GFN1-xTB (tight binding) gives InGaAlP₃ [Cm] (Cm site ordering, fraction of unlike pairs = 57%) an energy relative to the Cm order with 71% unlike pairs of 12.08 meV/atom.